Calculated properties

Q: What does r²SCAN+rVV10 give for Na₂MnGe₂Se₆ (No. 140)?
A: The heat capacity at constant volume (50 K) is 110 J/(mol K), the heat capacity at constant volume (100 K) is 190 J/(mol K), the heat capacity at constant volume (200 K) is 245 J/(mol K), the heat capacity at constant volume (298 K) is 261 J/(mol K), the heat capacity at constant volume (600 K) is 271 J/(mol K) and the heat capacity at constant volume (1000 K) is 273 J/(mol K).

Q: What does r²SCAN+rVV10 give for Ba3SnTeS4 (Cmcm)?
A: The heat capacity at constant volume (50 K) is 108.9 J/(mol K), the heat capacity at constant volume (100 K) is 164.7 J/(mol K), the heat capacity at constant volume (200 K) is 200.7 J/(mol K), the heat capacity at constant volume (298 K) is 212.4 J/(mol K), the heat capacity at constant volume (600 K) is 221.4 J/(mol K) and the heat capacity at constant volume (1000 K) is 223.2 J/(mol K).